Formula	Symmetry	Case	Functional	Remark	Result
monoclinic ZrTaPt<sub>4</sub>	C2/m	-	DFT-r2SCAN	-	elastic constant (C46) -16.4 GPa
monoclinic Sc<sub>2</sub>Re	Pm	-	DFT-r2SCAN	the magnetic order is undecided	largest atomic moment 0.48 μB; magnetisation 0.16 T; size of the spin polarisation at Fermi level 3 %; lead of parallel spins over the best other order 0.0 meV per magnetic atom
triclinic Ca<sub>6</sub>Mg<sub>5</sub>Al<sub>2</sub>Si<sub>11</sub>O<sub>36</sub>	P1	-	r2SCAN with spin–orbit coupling	-	valence spin splitting 2 meV; conduction spin splitting 0.00 meV
R-3m NaScO2(10-14) on P63/mmc MoTe2(0001), fit 2	-	-	r2SCAN+rVV10 with HSE06 band edges	-	valence offset (film less substrate) -0.914 eV; conduction offset (film less substrate) 3.66 eV
orthorhombic LiCuZn<sub>6</sub>	Pmm2	-	DFT-r2SCAN	-	electrons per atom (filled shells, Cu 3d) 9.8; band centre from the Fermi level (filled shells, Cu 3d) -3.42 eV; electrons per atom (filled shells, Zn 3d) 10; band centre from the Fermi level (filled shells, Zn 3d) -7.79 eV
tetragonal HfTaCu	P4/nmm	-	DFT-r2SCAN	-	absorption of a small sphere in water (400 to 700 nm) 12 μm²/μm³; absorption of a small sphere in water (700 to 1350 nm) 6.4 μm²/μm³
monoclinic La<sub>2</sub>MgTiO<sub>6</sub>	P2<sub>1</sub>/c	-	DFT-r2SCAN	-	mean on site force constant (La) 181 N/m; mean on site force constant (Mg) 188 N/m; mean on site force constant (Ti) 343 N/m; mean on site force constant (O) 171 N/m
monoclinic Ag<sub>3</sub>SnP<sub>7</sub> (010) surface	P2<sub>1</sub>/m	top layer half a layer of AgSnP, then Ag	DFT-r2SCAN	-	work function 4.68 eV